AlPS4 (space group I-4)
functional: r²SCAN
conventional cell volume: 272.2 Å³
number of atoms in the cell: 12
volume per atom: 22.68 Å³

Na4CoO4F (space group C2/m, #12)
functional: r²SCAN
conventional cell volume: 523.6 Å³
number of atoms in the cell: 40
volume per atom: 13.09 Å³

rock-salt KCl (space group Fm-3m)
functional: r2SCAN+rVV10
conventional cell volume: 242.0 Å³
number of atoms in the cell: 8
volume per atom: 30.25 Å³

K2TiRuC6 (space group Fm-3m, #225)
functional: WC
conventional cell volume: 542.7 Å³
number of atoms in the cell: 40
volume per atom: 13.57 Å³

CdCuS2 (space group R3m)
functional: GGA-PBEsol
conventional cell volume (hexagonal axes): 492.6 Å³
number of formula units Z: 6

Mg2Zr2Hg (space group I4/mmm, #139)
functional: OFR2
conventional cell volume: 213.2 Å³
number of formula units Z: 2

K3Ni2AsO6 (space group C2/m, #12)
functional: r2SCAN+U
conventional cell volume: 288.2 Å³
number of formula units Z: 2

Zr6AlGaP (space group P-6)
functional: MACE-MPA-0 (machine-learned potential)
conventional cell volume (9 atoms): 178.2 Å³

wurtz-stannite AgCd2GaS4
functional: LAK
conventional cell volume: 394.2 Å³
number of atoms in the cell: 16

Mg6ZnO7 (space group R-3m, #166)
functional: GGA-PBE
conventional cell volume (hexagonal axes): 406.0 Å³
number of atoms in the cell: 42
volume per atom: 9.668 Å³

BeCdSnPbAs4 (space group C2, #5)
functional: GGA-PBEsol
conventional cell volume (Z = 2): 407.6 Å³

In3GaAs4 (space group P-43m, #215)
functional: GGA-PBE
conventional cell volume: 224.9 Å³
number of atoms in the cell: 8

mercury monoxide (HgO) (space group R3m, #160)
functional: GGA-PBEsol
conventional cell volume (hexagonal axes): 314.2 Å³
number of formula units Z: 9

In2Ga2Bi2AsSb (space group C2, #5)
functional: PET-OMat-S (machine-learned potential)
conventional cell volume: 530.7 Å³
number of formula units Z: 2

Er5Rh2B8 (space group P-3m1, #164)
functional: r²SCAN
conventional cell volume (Z = 1): 195.3 Å³

Mo4IrRhCo2 (space group P4/mmm, #123)
functional: HSE
conventional cell volume: 107.8 Å³
number of formula units Z: 1
volume per atom: 13.48 Å³

CuInGe2O6 (space group R3)
functional: r²SCAN
conventional cell volume (hexagonal axes): 302.5 Å³
number of formula units Z: 3

Co2GaAl (space group P4/mmm, #123)
functional: r²SCAN
conventional cell volume: 46.00 Å³
number of formula units Z: 1
volume per atom: 11.50 Å³

CuSiPS (space group R3m, #160)
functional: PET-OMAD-S (machine-learned potential)
conventional cell volume (hexagonal axes): 208.9 Å³
number of atoms in the cell: 12

Ag3B6O10I (space group R3m, #160)
functional: r²SCAN
conventional cell volume (hexagonal axes, 60 atoms): 726.6 Å³

KCo3Ru4O12 (space group P-1, #2)
functional: r²SCAN
conventional cell volume (40 atoms): 495.2 Å³

rock salt manganous oxide (space group Fm-3m, #225)
functional: SevenNet-0 (machine-learned potential)
remark: not the ground state
conventional cell volume: 91.47 Å³
number of formula units Z: 4
volume per atom: 11.43 Å³

NaMoAl2F6 (space group Fm-3m, #225)
functional: r²SCAN
conventional cell volume: 619.6 Å³
number of formula units Z: 4

Cu3NiO5 (space group P-1, #2)
functional: r2SCAN+U
conventional cell volume: 190.4 Å³
number of formula units Z: 2

BaCuSn (space group P4/nmm)
functional: PET-OMAD-S (machine-learned potential)
conventional cell volume: 166.2 Å³
number of formula units Z: 2

CdHgZn2S3Se (space group Cm, #8)
functional: HSE
conventional cell volume: 376.6 Å³
number of formula units Z: 2
volume per atom: 23.54 Å³

Zn5S4Te (space group R3m, #160)
functional: PET-MAD-S 1.6 (machine-learned potential)
conventional cell volume (hexagonal axes): 637.5 Å³
number of formula units Z: 3
volume per atom: 21.25 Å³

Zn7Al2O14H14Br6F4 (space group P-1, #2)
functional: r2SCAN+rVV10
conventional cell volume: 595.0 Å³
number of atoms in the cell: 47

SnHfSe4 (space group Cmmm, #65)
functional: GGA-PBE
conventional cell volume (12 atoms): 329.9 Å³

IrCu (space group P4/mmm, #123)
functional: GGA-PBE
conventional cell volume (Z = 1): 26.89 Å³

YCoAl2 (space group Cmcm)
functional: HSE
conventional cell volume: 280.3 Å³
number of formula units Z: 4
volume per atom: 17.52 Å³

Co3Cu2Al8 (space group Cmmm, #65)
functional: r²SCAN
conventional cell volume: 366.6 Å³
number of atoms in the cell: 26